First-principles data

r2SCAN shifted to the HSE06 gap predicts that Cs2Cd2O3 (P21/c) has a long-wavelength limit of the optical refractive index n∞ of 2.02, a high-frequency relative permittivity of 4.09, a RI at 589 nm of 2.22, a static electronic birefringence of 0.028, a Δn(589 nm) of 0.077 and a direct-transition absorption onset at α = 1 × 10⁴ cm⁻¹ of 2.20 eV. r2SCAN with spin–orbit coupling predicts that conduction-band electrons in As3In5S3 (Pmm2, no. 25) (remark: The undoped crystal's own electrons and holes change the coefficient by 10 μV/K or more up to 10¹⁸ per cm³ at 900 K, and the second set's often at heavier doping and lower temperature too. Those values hang on the gap, and on giving electrons and holes the same relaxation time. r2SCAN usually makes a gap too narrow. HSE06 gives these bands a gap of 0.98 eV) has a Seebeck coefficient α for a doping density of 1e+18/cm³ at 900 K of -330 uV/K, a Seebeck coefficient α for a doping density of 1e+19/cm³ at 900 K of -188 uV/K and a Seebeck coefficient α for a doping density of 1e+20/cm³ at 900 K of -71 uV/K. r2SCAN+rVV10 with HSE06 band edges predicts that Hf(0001) on YOF(0001) (rhombohedral oxyfluoride structure) has an n-type barrier height of 1.77 eV. r2SCAN with spin–orbit coupling predicts that Ag3Ga3Se8Si (P-4, no. 81) has an undoped electrical conductivity over relaxation time at 900 K of 0.00094 ×10¹⁸ per Ω m s. r2SCAN+rVV10 predicts that GeP4Sr4 (P42/nmc, no. 137) (remark: without LO-TO splitting) has a highest Γ-point phonon frequency of 334 1/cm. HISS gives a sheet of MgV2O2F8 (C2/m) (1 layer) a valence band maximum below the vacuum level of 12.00 eV. r²SCAN gives a Hg_Zn center (site 4 of 4) in Cd2SSe5Zn4 (Cm, no. 8) (1 in every 12 substituted) a lattice constant a of 13.59 Å, a length of lattice vector b of 4.093 Å, a lattice constant c of 11.67 Å, an average of the 4 shortest interatomic distances from the doping site of 2.643 Å and a relative change in mean atomic volume of 1.478 %. r²SCAN gives IrMgRhTa (I-4m2, no. 119) a reflectance trough wavelength of 420 nm and a reflectivity at the dip of 46 %.